Ag₂CdSiTeS₃ (space group Cm, #8) | r²SCAN (remark: signs depend on the cell's orientation) | NLO coefficient d31 24.2 pm/V | NLO coefficient d13 14.7 pm/V | NLO coefficient d11 9.21 pm/V | NLO coefficient d33 9.01 pm/V | NLO coefficient d12 3.62 pm/V | NLO coefficient d32 3.07 pm/V
Hf₂InN (space group P6₃/mmc, #194), single sulfur impurity atom | r²SCAN | enthalpy of solution of S substituting for N -1.84 eV | N-site substitutional solution enthalpy of S at solute saturation 1.32 eV | relaxation volume of S on the N site 11.8 Å^3
rhombohedral As (0001) contact to orthorhombic La₃TaO₇ (110) | r²SCAN+rVV10 with HSE06 band edges (remark: this method failed a lab check: a barrier's change between two metals on one substrate) | electron barrier height 1.96 eV | hole barrier height 2.97 eV
chalcopyrite cadmium silicon phosphide | optB86b-vdW | K0 79 GPa [observed: bulk modulus 97 GPa (chalcopyrite)]
NaAuO₂ (sodium aurate) (space group C2/m, #12), temperature: 300 | HSE | lattice thermal conductivity along the most conductive direction at 300 K from the Boltzmann transport equation with HSE06 39.08 W/m·K | HSE06-BTE average κ_lat at 300 K with no isotope scattering 15.45 W/m·K | τ_4ph⁻¹/τ_tot⁻¹ for heat-carrying phonons at T = 300 K (HSE06, Boltzmann equation) 15.6 % | phonon mean free path at which the normalized cumulative κL reaches 0.5 (BTE with HSE06, T = 300 K) 37.8 nm | κL along a at 300 K (HSE06, BTE) 2.86 W/m·K | κL along b at 300 K (BTE, HSE06) 39.08 W/m·K
CsNaRe₂O₈ (space group P3̄m1, #164) | r²SCAN | r2SCAN Eg w/o SOC 4.94 eV
chalcopyrite Ga₂AsP, O_{As} center | r²SCAN with HSE06 band edges | E(+1/-1) - E_VBM 1.07 eV | E_CBM - E(+1/-1) 0.98 eV
Bi₂CoO₃(SO₄) (space group Pbcm, #57) | r²SCAN+U+rVV10 | number of electrons in occupied 6s states per Bi atom 1.8 | DOS-weighted average of E − E_VBM over occupied Bi 6s states -8.38 eV | number of electrons in occupied 6p states per Bi atom 1.3 | DOS-weighted average of E − E_VBM over occupied Bi 6p states -3.76 eV | number of electrons in occupied 3d states per Co atom 7.2 | DOS-weighted average of E − E_VBM over occupied Co 3d states -2.45 eV